Calculated properties

[r2SCAN meta-GGA] YZr2Si2 (space group P4/mbm): energy above hull (E_hull) = 120 meV per atom, cohesion energy = 5.74 eV per atom, total DOS at the Fermi energy = 0.86 per eV per atom, band-structure Sommerfeld coefficient γ_band = 10.10 mJ/(mol K²), crystallographic density Dx = 5.44 g/cm3
[PBEsol+DMFT] W2V2CN3 (space group Pm, no. 6): Sommerfeld parameter γ = 10.616 mJ/(mol K²)